MgHf4In5 (P4/mmm), neutral Hf vacancy (site 2 of 2), 40-atom cell, from the pure elements by GGA-PBEsol => E_f 1.21 eV
monoclinic SrLaFeSnO₆ (Pc), neutral O vacancy, O-rich by r2SCAN+U => E_f 4.93 eV